DFT results

Task: estimate the DFT (r2SCAN) result for CaBiO$_3$ (calcium bismuth oxide) (space group C2/c).
Answer: elastic constant (C46) 2.0 GPa

Task: estimate the r2SCAN+rVV10 result for As$_2$O$_2$Cl$_6$ (space group P2$_1$/c).
Answer: elastic constant (C11) 27.5 GPa, elastic constant (C12) 4.9 GPa, elastic constant (C13) 5.7 GPa, elastic constant (C22) 17.0 GPa, elastic constant (C23) 8.2 GPa and elastic constant (C33) 21.7 GPa

Q: What does DFT (r2SCAN) give for the W-Ru compound WRu$_3$ (space group I4/mmm)?
A: The elastic constant (C11) is 486 GPa, the elastic constant (C12) is 264 GPa, the elastic constant (C13) is 244 GPa, the elastic constant (C33) is 511 GPa, the elastic constant (C44) is 229 GPa and the elastic constant (C66) is 258 GPa.

Q: What does DFT (r2SCAN) give for the Ca-Ag-Al compound CaAgAl$_4$ (space group Cmcm)?
A: The elastic constant (C44) is 47.2 GPa, the elastic constant (C55) is 57.3 GPa and the elastic constant (C66) is 40.5 GPa.

Q: What does DFT (r2SCAN) give for BaAlGeF (space group P4/nmm)?
A: The elastic constant (C11) is 105 GPa, the elastic constant (C12) is 28.5 GPa, the elastic constant (C13) is 35.9 GPa, the elastic constant (C33) is 75.1 GPa, the elastic constant (C44) is 32.8 GPa and the elastic constant (C66) is 30.3 GPa.

Q: What does DFT (r2SCAN) give for orthorhombic SmF$_3$?
A: The elastic constant (C11) is 212 GPa, the elastic constant (C12) is 95.1 GPa, the elastic constant (C13) is 108 GPa, the elastic constant (C22) is 243 GPa, the elastic constant (C23) is 67.7 GPa and the elastic constant (C33) is 166 GPa.

Q: What does r2SCAN+rVV10 give for Sr6In2ON (space group Fm-3m)?
A: The elastic constant (C11) is 81.4 GPa, the elastic constant (C12) is 23.9 GPa and the elastic constant (C44) is 35.6 GPa.

Task: estimate the DFT (r2SCAN) result for WMnB2 (space group Amm2).
Answer: elastic constant (C44) 199 GPa, elastic constant (C55) 203 GPa and elastic constant (C66) 237 GPa

Task: estimate the r2SCAN+rVV10 result for As$_4$Te$_3$ (space group R-3m).
Answer: elastic constant (C11) 108 GPa, elastic constant (C12) 31.9 GPa, elastic constant (C13) 24.7 GPa and elastic constant (C33) 37.7 GPa

Q: What does r2SCAN+rVV10 give for Cs$_2$S$_5$ (cesium sulfide) (space group P2$_1$2$_1$2$_1$)?
A: The elastic constant (C44) is 4.0 GPa, the elastic constant (C55) is 4.7 GPa and the elastic constant (C66) is 7.3 GPa.

Task: estimate the DFT (r2SCAN) result for Ho$_2$RhGe$_2$ (holmium rhodium germanide) (space group C2/m).
Answer: elastic constant (C44) 58.7 GPa, elastic constant (C55) 61.4 GPa, elastic constant (C66) 60.1 GPa, elastic constant (C15) -1.3 GPa, elastic constant (C25) 10.5 GPa and elastic constant (C35) 10.1 GPa

Q: What does r2SCAN+U+rVV10 give for C$_{12}$H$_{18}$Mn$_3$N$_4$O$_{18}$ (space group P-1)?
A: The elastic constant (C44) is 33.7 GPa, the elastic constant (C55) is 15.1 GPa, the elastic constant (C66) is 19.5 GPa, the elastic constant (C14) is 1.3 GPa, the elastic constant (C15) is -4.8 GPa and the elastic constant (C16) is 4.3 GPa.